{"formula": "Ta₂RhPd₆ intermetallic", "sg": "C2/m", "xc": "r2SCAN meta-GGA", "states at the Fermi level per eV per atom of its element (Ta 5d)": 0.69, "states at the Fermi level per eV per atom of its element (Rh 4d)": 0.47, "states at the Fermi level per eV per atom of its element (Pd 4d)": 0.28}
{"formula": "As2 Ge1 La6 Se3", "sg": "C2/m", "xc": "r²SCAN+rVV10", "states at the Fermi level per eV per atom of its element (La 5d)": 0.49, "states at the Fermi level per eV per atom of its element (La 4f)": 0.076, "states at the Fermi level per eV per atom of its element (Ge 4s)": 0.001, "states at the Fermi level per eV per atom of its element (Ge 4p)": 0.14, "states at the Fermi level per eV per atom of its element (As 4s)": 0.001, "states at the Fermi level per eV per atom of its element (As 4p)": 0.062}
{"formula": "lanthanum bismuth sulfide LaBiS", "sg": "P4/nmm", "xc": "r²SCAN+rVV10", "states at the Fermi level per eV per atom of its element (La 5d)": 0.11, "states at the Fermi level per eV per atom of its element (La 4f)": 0.017, "states at the Fermi level per eV per atom of its element (Bi 6s)": 0.024, "states at the Fermi level per eV per atom of its element (Bi 6p)": 0.16, "states at the Fermi level per eV per atom of its element (S 3p)": 0.007}
{"formula": "Y3Os4Si12", "sg": "Cmce", "xc": "r2SCAN meta-GGA", "states at the Fermi level per eV per atom of its element (Y 4d)": 0.26, "states at the Fermi level per eV per atom of its element (Os 5d)": 0.24, "states at the Fermi level per eV per atom of its element (Si 3p)": 0.11}
{"formula": "iron aluminum americium sulfide FeAlAm₃S₇", "sg": "P6₃", "xc": "r2SCAN meta-GGA", "states at the Fermi level per eV per atom of its element (Fe 3d)": 0.53, "states at the Fermi level per eV per atom of its element (Al 3p)": 0.012, "states at the Fermi level per eV per atom of its element (Am 6d)": 0.074, "states at the Fermi level per eV per atom of its element (Am 5f)": 1.85, "states at the Fermi level per eV per atom of its element (S 3p)": 0.16}
{"formula": "Fe₃Co intermetallic", "sg": "Cmmm", "xc": "r2SCAN meta-GGA", "states at the Fermi level per eV per atom of its element (Fe 3d)": 0.39, "states at the Fermi level per eV per atom of its element (Co 3d)": 0.21}
{"formula": "Sc₆Ru₅Au intermetallic", "sg": "Immm", "xc": "r2SCAN meta-GGA", "states at the Fermi level per eV per atom of its element (Sc 3d)": 0.45, "states at the Fermi level per eV per atom of its element (Ru 4d)": 0.38, "states at the Fermi level per eV per atom of its element (Au 5d)": 0.076}
{"formula": "calcium yttrium tin oxide Ca₂YSnO", "sg": "P4/mmm", "xc": "r2SCAN meta-GGA", "states at the Fermi level per eV per atom of its element (Ca 3d)": 0.46, "states at the Fermi level per eV per atom of its element (Y 4d)": 1.30, "states at the Fermi level per eV per atom of its element (Sn 5s)": 0.007, "states at the Fermi level per eV per atom of its element (Sn 5p)": 0.078, "states at the Fermi level per eV per atom of its element (O 2p)": 0.024}